First-principles data

Calculations on tetragonal Ga4NP2Sb (P-4m2) with DFT-HSE06 yield a conventional cell volume of 156.1 Å³ and a number of formula units Z of 1. With r²SCAN+rVV10, we obtain for Y2Cl3 (C2/m) a unit cell volume of 511.4 Å³ and a number of formula units Z of 4. With N12, we obtain for monoclinic AlIn2Ir2 (C2/m) a unit-cell volume of 174.3 Å³, a number of formula units Z of 2 and a volume per atom of 17.43 Å³. With DFT-r2SCAN, we obtain for CdO (Fm-3m) a conventional cell volume (Z = 4) of 105.5 Å³ and a volume per atom of 13.18 Å³. Calculations on orthorhombic Hg2CdSe3 (Cmc21) with DFT-PBEsol (remark: doubtful: two programs disagree under PBEsol) yield a unit-cell volume of 690.8 Å³ and a number of atoms in the cell of 24. With PET-OMat-S (machine-learned potential), we obtain for Heusler MnCo2Si (Fm-3m) a cell volume V of 178.5 Å³ and a number of formula units Z of 4. Calculations on tetragonal MnCuTlN2 (P-4m2) with PET-OMat-S (machine-learned potential) yield a cell volume (Z = 1) of 80.98 Å³. Calculations on orthorhombic GeSi2O6 (C222) with PET-OMAD-S (machine-learned potential) yield a cell volume (Z = 2) of 264.0 Å³. Calculations on LaY (P-6m2) with DFT-r2SCAN yield a unit-cell volume (Z = 1) of 71.08 Å³ and a volume per atom of 35.54 Å³. With DFT-r2SCAN, we obtain for monoclinic NiPd2PtSi4 (Pm) a unit-cell volume (Z = 1) of 113.3 Å³ and a volume per atom of 14.17 Å³. With PET-OMat-S (machine-learned potential), we obtain for tetragonal FePt2Ni (P4/mmm) a unit cell volume (4 atoms) of 54.68 Å³ and a volume per atom of 13.67 Å³. With DFT-r2SCAN, we obtain for monoclinic Rh6Ni2Nb (C2/m) a volume of the conventional unit cell of 242.6 Å³ and a number of atoms in the cell of 18. With r²SCAN+U, we obtain for rhombohedral MoMn2MgO6 (R3) a cell volume (hexagonal axes) of 330.3 Å³ and a number of formula units Z of 3. With PET-OMat-S (machine-learned potential), we obtain for tetragonal ZnAuPd2 (P4/mmm) a unit cell volume (4 atoms) of 62.10 Å³. With DFT-r2SCAN, we obtain for CaIn2Sn2 (Cmmm) a unit cell volume of 527.4 Å³ and a number of atoms in the cell of 20. Calculations on ZrCr4Co (P4/mmm) with DFT-r2SCAN (remark: doubtful) yield a cell volume of 85.20 Å³ and a number of formula units Z of 1. Calculations on monoclinic C8H18N2S4 (C2/m) with r²SCAN+D3(BJ)-ATM yield a unit-cell volume (64 atoms) of 694.3 Å³. Calculations on SiI4 (Pa-3) with DFT-r2SCAN yield a unit cell volume (40 atoms) of 1863 Å³. Calculations on cubic SrF2 (Fm-3m) with SCAN yield a cell volume V (12 atoms) of 193.3 Å³. Calculations on K2AgAs (Cmcm) with DFT-r2SCAN yield a volume of the conventional unit cell (16 atoms) of 475.2 Å³. Calculations on gamma-PdCl2 (P21/c) with r²SCAN+rVV10 yield a unit cell volume (6 atoms) of 130.0 Å³. With optB86b-vdW, we obtain for monoclinic In8HgSr3I32 (C2/m) a unit cell volume (Z = 2) of 3861 Å³. With DFT-r2SCAN, we obtain for trigonal Sc2BiBa3O9 (P-3m1) a volume of the unit cell (15 atoms) of 220.7 Å³ and a volume per atom of 14.71 Å³. With MACE-MPA-0 (machine-learned potential), we obtain for cubic Sc7ZrN8 (Fm-3m) a volume of the unit cell of 740.3 Å³ and a number of formula units Z of 4.